Computed values

| Crystal | Space group | Theory | Result |
|---|---|---|---|
| KBe2H5 | P6mm, #183 | HSE | unit-cell volume (Z = 1) 86.88 Å³ |
| lithium gallium oxide (LiGaO2) | Pna2_1, #33 | vdW-DF2 | unit-cell volume (16 atoms) 184.2 Å³ |
| Hg3SeTe2 | C2, #5 | PET-MAD-S 1.6 (machine-learned potential) | cell volume 380.2 Å³; number of formula units Z 2 |
| Na2GeTeO6 | R3 | r²SCAN | unit cell volume (hexagonal axes, Z = 3) 359.4 Å³ |
| InGaSe3 | P6_3/mmc, #194 | GGA-PBE | unit cell volume 259.1 Å³; number of formula units Z 2 |
| manganese bismuth telluride (Bi2MnTe4) | R-3m, #166 | r2SCAN+rVV10 | unit cell volume (hexagonal axes, Z = 3) 670.9 Å³ |
| Ca2Hg2CSe | P-6, #174 | GGA-PBE | unit cell volume 405.2 Å³; number of formula units Z 3; volume per atom 22.51 Å³ |
| Na2LiTaS4 | I-42m, #121 | r²SCAN | unit cell volume 344.5 Å³; number of formula units Z 2 |
| CaMn2O4 | Pbcm | r2SCAN+D4 | cell volume V (Z = 4) 301.3 Å³; volume per atom 10.76 Å³ |
| CsKNa2Te2 | P4mm, #99 | GGA-PBEsol | volume of the unit cell 221.6 Å³; number of formula units Z 1 |
| ZrNb3Mo3Al | R3, #146 | MACE-MPA-0 (machine-learned potential) | volume of the unit cell (hexagonal axes) 415.0 Å³; number of atoms in the cell 24 |
| FeCo2Ga | Fm-3m, #225 | PET-OMat-S (machine-learned potential) | unit cell volume 187.2 Å³; number of formula units Z 4 |
| Li2ZnBr4 | Pnma | r2SCAN+rVV10 | conventional cell volume 671.4 Å³; number of atoms in the cell 28 |
| BaSr3Cl4Br4 | I4mm | GGA-PBEsol | volume of the conventional unit cell 742.7 Å³; number of formula units Z 2 |
| gold monoselenide (AuSe) | Fmmm, #69 | r2SCAN+D4 | unit-cell volume (32 atoms) 769.3 Å³ |
| K2LiSb | Cmcm, #63 | PET-MAD-S 1.6 (machine-learned potential) | conventional cell volume (16 atoms) 571.0 Å³ |